rock-salt ScP by r2SCAN meta-GGA → cell volume 151.0 Å³, number of formula units Z 4, volume per atom 18.87 Å³
AlCu$_{2}$Ca (R$\bar{3}$m) by DFT (PBEsol) → cell volume (hexagonal axes) 225.9 Å³, number of formula units Z 3
Co6NiAgCu4 (Cm) by MACE-MPA-0 (machine-learned potential) → cell volume 286.0 Å³, number of atoms in the cell 24, volume per atom 11.92 Å³
γ-Mg$_{2}$GeO$_{4}$ by rigid-ion Morse (force field) → unit-cell volume 580.6 Å³, number of atoms in the cell 56
CuAc$_{3}$SiSe$_{7}$ (P6$_{3}$) by r²SCAN+rVV10 → cell volume V (24 atoms) 653.3 Å³, volume per atom 27.22 Å³
SnLa$_{2}$Sb$_{3}$ (P$\bar{4}$m2) by r²SCAN+rVV10 → unit-cell volume (6 atoms) 181.6 Å³
Pd$_{9}$AlMn$_{2}$ (P$\bar{3}$m1) by r²SCAN+rVV10 → unit cell volume 174.4 Å³, number of atoms in the cell 12
PbTi$_{3}$ (P6$_{3}$/mmc) by EAM (force field) → volume of the unit cell 177.1 Å³, number of formula units Z 2, volume per atom 22.14 Å³
Ag$_{2}$BeSiTe$_{4}$ (I$\bar{4}$2m) by HSE06 hybrid DFT → cell volume V (Z = 2) 451.5 Å³
Ba$_{2}$GeTe$_{3}$ (P$\bar{3}$m1) by PET-OMat-S (machine-learned potential) → volume of the conventional unit cell (6 atoms) 231.1 Å³
BeB$_{4}$C$_{2}$N$_{2}$ (Pnma) by r2SCAN meta-GGA → unit-cell volume (36 atoms) 290.5 Å³, volume per atom 8.070 Å³
Cu$_{2}$PtFe (I$\bar{4}$m2) by SevenNet-0 (machine-learned potential) → unit cell volume (Z = 2) 103.1 Å³